Calculated properties

MgBiSe$_2$ (#166) by r2SCAN+rVV10 => current spin polarization P (majority minus minority) 0.00 %, rms Fermi velocity 5.95 10⁵ m/s, smallest principal plasma frequency 1.58 eV, ρ$_{0λ}$ 15.4 10⁻¹⁶ Ω m², (ρλ)_min (best transport axis) 10.8 10⁻¹⁶ Ω m², ρλ along the worst axis 111.2 10⁻¹⁶ Ω m²
Ag$_2$Ba$_8$Ge (#8) by r²SCAN => g(E$_F$) 0.72 per eV per atom
Mg/Ge(001) interface by r2SCAN with HSE06 band edges => n-type SBH 0.408 eV, p-type SBH 0.244 eV
GaIn$_2$Se$_2$S (#156), [1-100]–[0001] shear strain: +2.4% by r2SCAN+D3(BJ) => m$_e$* 0.14 m0